We ran DFT-HSE06 on TiFeNiAl intermetallic (space group F-43m) ((001) plane strained biaxially by +1.5%) (remark: doubtful) and found that its electronic density of states near the Fermi level (within about 0.2 eV) is 0.220 states/eV per atom, its spin polarization P close to the Fermi level is 78.93 % and its largest on-site spin moment is 1.716 μ_B.

When lithium incorporated on the calcium sublattice in CaAlO(BO3) (space group Ccc2) is calculated with DFT-HSE06 (remark: further charges may be stable), the transition level ε(+/0) measured from the VBM is 1.16 eV, the transition level ε(+/0) measured down from the CBM is 5.43 eV, the transition level ε(0/−) measured from the VBM is 1.22 eV and the transition level ε(0/−) measured down from the CBM is 5.37 eV.